Simulation summary

With r2SCAN meta-GGA, we obtain for MnCr2O6 (C2/m, No. 12) a conventional cell volume of 177.8 Å³ and a number of atoms in the cell of 18.
With r2SCAN meta-GGA, we obtain for Be2(CO3)F2 (Pba2, No. 32) a volume of the conventional unit cell (Z = 2) of 172.2 Å³.
With r2SCAN+rVV10, we obtain for NaCl-type lanthanum monoxide a cell volume of 135.0 Å³ and a number of atoms in the cell of 8.
Calculations on ScZn (Fd-3m) with GGA-PBEsol yield a unit cell volume of 286.9 Å³ and a number of formula units Z of 8.
With r2SCAN meta-GGA, we obtain for Fe6GeSb3 (R3m, No. 160) a unit cell volume (hexagonal axes, 30 atoms) of 486.0 Å³.
Calculations on SnGe (P63mc) with GFN1-xTB (tight binding) yield a conventional cell volume of 113.1 Å³ and a number of formula units Z of 2.
Calculations on molybdenum dinitride (P-6m2, No. 187) with optB86b-vdW yield a volume of the conventional unit cell of 28.42 Å³ and a number of atoms in the cell of 3.
Calculations on IrCuAl2 (Cmme, No. 67) with GGA-PBEsol yield a unit cell volume of 212.8 Å³ and a number of formula units Z of 4.
With PET-MAD-S 1.6 (machine-learned potential), we obtain for WMo3 (P4/mmm) a conventional cell volume of 63.45 Å³, a number of atoms in the cell of 4 and a volume per atom of 15.86 Å³.
With PBE+U, we obtain for Gd3Pt2Ga9 (Immm) a volume of the unit cell of 534.5 Å³ and a number of atoms in the cell of 28.
With r2SCAN+U+rVV10, we obtain for TiSO4 (Fmm2, No. 42) a cell volume V of 5524 Å³, a number of formula units Z of 48 and a volume per atom of 19.18 Å³.
With GGA-PBEsol, we obtain for Zr2Ti2CN3 (R3m) a unit cell volume (hexagonal axes) of 258.6 Å³, a number of atoms in the cell of 24 and a volume per atom of 10.77 Å³.
Calculations on Ca2Rh2Sb (C2/c) with r2SCAN meta-GGA yield a unit cell volume (20 atoms) of 438.2 Å³ and a volume per atom of 21.91 Å³.
With r2SCAN meta-GGA, we obtain for Sr2RhGaN (P4/mmm, No. 123) a unit cell volume of 111.0 Å³ and a number of formula units Z of 1.
Calculations on monoclinic indium vanadate (C2/m, No. 12) with r2SCAN+rVV10 yield a unit-cell volume of 657.1 Å³ and a number of formula units Z of 8.
Calculations on RhPd2Pt6 (Immm, No. 71) with GGA-PBEsol yield a cell volume (18 atoms) of 265.3 Å³.
With r2SCAN meta-GGA, we obtain for Rb2TlI2Br (P-3m1, No. 164) a unit cell volume of 234.7 Å³, a number of atoms in the cell of 6 and a volume per atom of 39.12 Å³.
With GGA-PBEsol, we obtain for Fe2Co2Al (R-3m, No. 166) a unit-cell volume (hexagonal axes) of 167.0 Å³ and a number of atoms in the cell of 15.
With r2SCAN+rVV10, we obtain for SrBiI (P21/m, No. 11) a volume of the unit cell of 212.4 Å³ and a number of atoms in the cell of 6.
Calculations on Ru2CoNiSi4 (Cmmm, No. 65) with GGA-PBEsol yield a unit cell volume (Z = 2) of 186.9 Å³ and a volume per atom of 11.68 Å³.
With MACE-MPA-0 (machine-learned potential), we obtain for lutetium tantalate (Pc, No. 7) a cell volume V (12 atoms) of 147.8 Å³.
Calculations on K2PdP2 (Cmcm) with HSEsol yield a unit cell volume of 515.2 Å³, a number of atoms in the cell of 20 and a volume per atom of 25.76 Å³.
Calculations on Y2Pt3Cu (P63/mmc) with r2SCAN meta-GGA yield a conventional cell volume (12 atoms) of 216.8 Å³.
Calculations on silicon carbide (P3m1, No. 156) with DFT-LDA yield a volume of the unit cell (8 atoms) of 82.97 Å³.
With r2SCAN+U+rVV10, we obtain for iron(III) oxide (C2/m, No. 12) a unit-cell volume (Z = 4) of 219.8 Å³.
With r2SCAN+rVV10, we obtain for Rb2Pb2Se3 (P21/c, No. 14) a unit cell volume (28 atoms) of 943.6 Å³.
Calculations on Ti4RuS8 (C2/m) with r2SCAN meta-GGA yield a unit-cell volume (Z = 2) of 456.6 Å³.
With MACE-MPA-0 (machine-learned potential), we obtain for HfTi3Se8 (Cmmm, No. 65) a unit cell volume of 507.9 Å³, a number of formula units Z of 2 and a volume per atom of 21.16 Å³.
Calculations on Nb2S (P4/nmm, No. 129) with r2SCAN+D4 yield a unit-cell volume of 103.8 Å³ and a number of atoms in the cell of 6.
With SevenNet-0 (machine-learned potential), we obtain for Y3AgPd2Si2Ge (Amm2) a volume of the unit cell of 352.7 Å³, a number of formula units Z of 2 and a volume per atom of 19.59 Å³.
Calculations on NiHg4 (Im-3m, No. 229) with r2SCAN meta-GGA yield a volume of the unit cell of 224.2 Å³ and a number of atoms in the cell of 10.
With r2SCAN meta-GGA, we obtain for CaCoHf2N4 (Cmcm, No. 63) a cell volume of 390.4 Å³ and a number of formula units Z of 4.